Calculated properties

## SrNiCuZn (space group R3m)
HSE06 results
unit cell volume (hexagonal axes): 244.6 Å³
number of formula units Z: 3
volume per atom: 20.38 Å³

## GaAl₃P₄ (space group P-43m)
PET-MAD-S 1.6 (machine-learned potential) results
volume of the conventional unit cell: 163.6 Å³
number of formula units Z: 1
volume per atom: 20.45 Å³

## BaCa2PbSe (space group P4/mmm)
MACE-MPA-0 (machine-learned potential) results
unit cell volume: 193.4 Å³
number of formula units Z: 1

## Pt₂NiCo₅Fe₆ (space group Amm2)
PBEsol results
unit cell volume: 324.9 Å³
number of formula units Z: 2
volume per atom: 11.60 Å³

## CsK2Cl3 (space group P-3m1)
PBEsol results
unit cell volume (Z = 1): 201.6 Å³
volume per atom: 33.61 Å³

## GaV₄ZnC₂ (space group P-6m2)
r²SCAN results
unit cell volume: 94.50 Å³
number of atoms in the cell: 8

## Ni₃CoSi₈ (space group Imma)
SevenNet-l3i5 (machine-learned potential) results
unit cell volume (48 atoms): 631.7 Å³

## Y₄AsP₂Te (space group Cmmm)
MACE-MPA-0 (machine-learned potential) results
volume of the unit cell (16 atoms): 398.8 Å³

## LiInSe2 (space group I41/amd)
SevenNet-l3i5 (machine-learned potential) results
unit-cell volume (16 atoms): 360.9 Å³

## hcp Ag (space group P6₃/mmc)
HSE06 results
volume of the conventional unit cell (2 atoms): 35.61 Å³

## MgCdGe4 (space group P2/m)
MACE-MPA-0 (machine-learned potential) results
volume of the conventional unit cell: 132.2 Å³
number of formula units Z: 1

## CdErCsTe₃ (space group Cmcm)
r²SCAN results
unit cell volume (24 atoms): 909.1 Å³
volume per atom: 37.88 Å³

## ZnIn2Te4 (space group I-4)
PET-MAD-S 1.6 (machine-learned potential) results
unit cell volume (Z = 2): 478.4 Å³

## Sc4GeTe3 (space group Pm-3m)
PBEsol results
unit-cell volume: 186.4 Å³
number of formula units Z: 1
volume per atom: 23.30 Å³

## Pt₄GeSi (space group P4/mmm)
PBEsol results
cell volume: 95.28 Å³
number of formula units Z: 1
volume per atom: 15.88 Å³

## Zn₃Cd₂S₂Te₃ (space group R3m)
HSE06 results
volume of the unit cell (hexagonal axes, 30 atoms): 826.9 Å³
volume per atom: 27.56 Å³